First-principles data

When amorphous Ge26Se43Te31 is calculated with r2SCAN with HSE06's shift (remark: a learned potential made the glass), the refractive index at 1550 nm is 2.948.